First-principles data

crystal, space group, system, theory, remark, result
KCdAsBr6, P312, -, r2SCAN+rVV10, -, average electron effective mass 1.30 m₀
orthorhombic MnTa2O6, Pbcn, at 600 K, r2SCAN+U, -, 100 × F_cubic/F_harmonic at classical thermal displacements 21; four-phonon share of heat-carrying phonon scattering in per cent 7; wave-like tunneling share of κL in percent 23
film of 1T-PdTe2(0001) on perovskite YScO3(110), -, -, r2SCAN+rVV10, this method failed a lab check: work of separation, ideal work of separation 0.48 J/m2
tetragonal BaZnIn3, I4mm, -, HISS, -, lowest zone-center optical phonon frequency (negative if imaginary) 57.76 cm-1
tetragonal Rb2YbMgAs2, P-4m2, -, r2SCAN+rVV10, -, me* in the ab plane 0.47 m₀; electron effective mass along c 0.59 m₀
hexagonal K2SiF6, -, -, r²SCAN, -, average vibrational frequency of the potassium atoms 125 cm-1; average vibrational frequency of the silicon atoms 566 cm-1; average vibrational frequency of the fluorine atoms 342 cm-1
tetragonal SmRu4Sn6, I-42m, -, r²SCAN, -, ρλ along the worst axis 46.3 ×10⁻¹⁶ Ω m²
triclinic NiSn2, P-1, -, r²SCAN, -, ρλ along the worst axis 16.1 ×10⁻¹⁶ Ω m²
orthorhombic Au2O3, Fdd2, at 300 K, r²SCAN, -, wavenumber below which vibrational modes carry 50% of the heat current 60 cm-1; wavenumber below which vibrational modes carry 90% of the heat current 130 cm-1
hexagonal Ba2Ag2AsP, P-6m2, -, r2SCAN+rVV10 and r2SCAN, -, average high-frequency dielectric constant ε∞ 11.57
Er3AlC, Pm-3m, -, HSE06, -, Seebeck coefficient S of the undoped material at room temperature -29 uV/K; Seebeck coefficient S of the undoped material at 600 K -31 uV/K; Seebeck coefficient S of the undoped material at 900 K -25 uV/K
Ba3(CO3)Cl4, Pnma, -, HSE06, -, theoretical energy gap 6.51 eV